First-principles data

TiW7 (space group Cmmm) by MACE-MPA-0 (machine-learned potential) -> cell volume V (Z = 2) 256.7 Å³
PrGaO3 (space group Pnma) by r2SCAN+rVV10 -> conventional cell volume 231.6 Å³, number of formula units Z 4
BaZrAs2O8 (space group C2/m) by HSE06 -> cell volume V (24 atoms) 391.0 Å³
Na9Ga4 (space group Cmcm) by PBEsol -> volume of the unit cell 1343 Å³, number of atoms in the cell 52, volume per atom 25.82 Å³
HfNbN2 (space group P-6m2) by PET-OMAD-S (machine-learned potential) -> conventional cell volume 43.54 Å³, number of formula units Z 1, volume per atom 10.89 Å³
Zn2In2Sn (space group P4/mbm) by r²SCAN -> unit cell volume 221.0 Å³, number of formula units Z 2
Fr2CsScF6 (space group I4/m) by r²SCAN -> volume of the unit cell 451.4 Å³, number of formula units Z 2
LaCuO3 (space group R-3c) by SevenNet-0 (machine-learned potential) -> unit cell volume (hexagonal axes) 353.2 Å³, number of atoms in the cell 30
Pt3PdGeSi3 (space group Pm) by r²SCAN -> unit cell volume 123.1 Å³, number of formula units Z 1
chalcopyrite ZnSnAs2 by r²SCAN -> unit cell volume 404.7 Å³, number of formula units Z 4
ordered Sc0.5In0.5N (space group R-3m) by PET-OMat-S (machine-learned potential) -> unit-cell volume (hexagonal axes, 12 atoms) 147.4 Å³
Hf2Zr2WC5 (space group R-3m) by PET-OMAD-S (machine-learned potential) -> volume of the unit cell (hexagonal axes) 357.5 Å³, number of atoms in the cell 30
CsKCa2Sb2 (space group P4mm) by LDA+SOC -> unit-cell volume (6 atoms) 228.0 Å³, volume per atom 38.00 Å³
InSnP (space group I4mm) by PBEsol -> cell volume V 133.1 Å³, number of formula units Z 2
VPt2Si3 (space group Pmc21) by PBEsol -> volume of the unit cell 169.2 Å³, number of formula units Z 2
ScZrRuCo (space group P4mm) by r²SCAN -> unit cell volume 64.82 Å³, number of atoms in the cell 4, volume per atom 16.20 Å³